Formula, Space group, Method, Result
ZnHgO2, P3m1, DFT (PBE), unit-cell volume 59.98 Å³; number of formula units Z 1
orthorhombic perovskite lutetium cobalt oxide, -, r2SCAN meta-GGA, unit cell volume (20 atoms) 199.6 Å³